Simulation summary

Compound	Space group	System	expt.	Theory	Computed band gap [eV]
strontium pyrotantalate	C2/m	-	Sr2Ta2O7 (Cmcm): band gap = 4.6 eV (powder)	G0W0 with spin-orbit coupling	6.8
K2Se2S	Cmc21	-	-	r2SCAN+rVV10	1.1
Na3Ba3As2Bi	P-62m	at p = 4.5 GPa	-	DD-r2SCANH	1.5
SnGe2Se6	C2/m	on the lattice of SnPt2Se6	-	HISS+SOC	0.0